DFT results

## YZnAsO in P4/nmm, No. 129
r²SCAN results
1D u<sub>rms</sub>(Y) at 298 K: 0.079 Å
1D u<sub>rms</sub>(Zn) at 298 K: 0.108 Å
1D u<sub>rms</sub>(As) at 298 K: 0.095 Å
1D u<sub>rms</sub>(O) at 298 K: 0.082 Å

## In<sub>3</sub>AlSb<sub>4</sub> in P-43m, No. 215
r2SCAN+rVV10 results
1D u<sub>rms</sub>(In) at 298 K: 0.123 Å
1D u<sub>rms</sub>(Al) at 298 K: 0.116 Å
1D u<sub>rms</sub>(Sb) at 298 K: 0.112 Å

## LaMg<sub>2</sub>NbN<sub>4</sub> in Pmn2<sub>1</sub>, No. 31
r²SCAN results
1D u<sub>rms</sub>(La) at 298 K: 0.085 Å
1D u<sub>rms</sub>(Mg) at 298 K: 0.083 Å
1D u<sub>rms</sub>(Nb) at 298 K: 0.067 Å
1D u<sub>rms</sub>(N) at 298 K: 0.087 Å

## KLi<sub>6</sub>BiO<sub>6</sub> in R-3m, No. 166
r²SCAN results
1D u<sub>rms</sub>(K) at 298 K: 0.135 Å
1D u<sub>rms</sub>(Li) at 298 K: 0.100 Å
1D u<sub>rms</sub>(Bi) at 298 K: 0.063 Å
1D u<sub>rms</sub>(O) at 298 K: 0.085 Å

## Rb<sub>3</sub>AsO<sub>4</sub> (trirubidium arsenate) in Pnma, No. 62
r²SCAN results
1D u<sub>rms</sub>(Rb) at 298 K: 0.141 Å
1D u<sub>rms</sub>(As) at 298 K: 0.102 Å
1D u<sub>rms</sub>(O) at 298 K: 0.156 Å

## AlCrF<sub>6</sub> in R-3, No. 148
r2SCAN+U results
1D u<sub>rms</sub>(Al) at 298 K: 0.067 Å
1D u<sub>rms</sub>(Cr) at 298 K: 0.064 Å
1D u<sub>rms</sub>(F) at 298 K: 0.091 Å

## Ca<sub>6</sub>MnN<sub>5</sub> in P6<sub>3</sub>/mcm, No. 193
r²SCAN results
1D u<sub>rms</sub>(Ca) at 298 K: 0.088 Å
1D u<sub>rms</sub>(Mn) at 298 K: 0.069 Å
1D u<sub>rms</sub>(N) at 298 K: 0.093 Å

## Ba<sub>2</sub>MgC<sub>6</sub>O<sub>6</sub>N<sub>6</sub> in R-3, No. 148
r²SCAN results
1D u<sub>rms</sub>(Ba) at 298 K: 0.093 Å
1D u<sub>rms</sub>(Mg) at 298 K: 0.088 Å
1D u<sub>rms</sub>(C) at 298 K: 0.084 Å
1D u<sub>rms</sub>(O) at 298 K: 0.097 Å
1D u<sub>rms</sub>(N) at 298 K: 0.096 Å

## RbNd2CuS4 in Cmcm
r²SCAN results
1D u<sub>rms</sub>(Rb) at 298 K: 0.128 Å
1D u<sub>rms</sub>(Nd) at 298 K: 0.088 Å
1D u<sub>rms</sub>(Cu) at 298 K: 0.120 Å
1D u<sub>rms</sub>(S) at 298 K: 0.097 Å

## Na<sub>5</sub>Er<sub>4</sub>Si<sub>4</sub>O<sub>16</sub>F in I-4, No. 82
r²SCAN results
1D u<sub>rms</sub>(Na) at 298 K: 0.122 Å
1D u<sub>rms</sub>(Er) at 298 K: 0.065 Å
1D u<sub>rms</sub>(Si) at 298 K: 0.064 Å
1D u<sub>rms</sub>(O) at 298 K: 0.087 Å
1D u<sub>rms</sub>(F) at 298 K: 0.098 Å

## Mn3Pd20P6 in Fm-3m
r²SCAN results
1D u<sub>rms</sub>(Mn) at 298 K: 0.121 Å
1D u<sub>rms</sub>(Pd) at 298 K: 0.099 Å
1D u<sub>rms</sub>(P) at 298 K: 0.079 Å

## Mn<sub>2</sub>Fe<sub>3</sub>Al<sub>3</sub> in Immm, No. 71
r²SCAN results
1D u<sub>rms</sub>(Mn) at 298 K: 0.074 Å
1D u<sub>rms</sub>(Fe) at 298 K: 0.073 Å
1D u<sub>rms</sub>(Al) at 298 K: 0.075 Å

## Al<sub>2</sub>AsP in I-42d, No. 122
r²SCAN results
1D u<sub>rms</sub>(Al) at 298 K: 0.087 Å
1D u<sub>rms</sub>(As) at 298 K: 0.081 Å
1D u<sub>rms</sub>(P) at 298 K: 0.081 Å

## CsBiF<sub>6</sub> (caesium hexafluorobismuthate) in R-3, No. 148
r²SCAN results
1D u<sub>rms</sub>(Cs) at 298 K: 0.176 Å
1D u<sub>rms</sub>(Bi) at 298 K: 0.157 Å
1D u<sub>rms</sub>(F) at 298 K: 0.211 Å

## Li<sub>2</sub>Ni<sub>3</sub>AsO<sub>8</sub> in R-3, No. 148
r2SCAN+U results
1D u<sub>rms</sub>(Li) at 298 K: 0.098 Å
1D u<sub>rms</sub>(Ni) at 298 K: 0.058 Å
1D u<sub>rms</sub>(As) at 298 K: 0.056 Å
1D u<sub>rms</sub>(O) at 298 K: 0.069 Å

## La<sub>2</sub>MgZnS<sub>5</sub> in Cmc2<sub>1</sub>, No. 36
r²SCAN results
1D u<sub>rms</sub>(La) at 298 K: 0.084 Å
1D u<sub>rms</sub>(Mg) at 298 K: 0.102 Å
1D u<sub>rms</sub>(Zn) at 298 K: 0.103 Å
1D u<sub>rms</sub>(S) at 298 K: 0.088 Å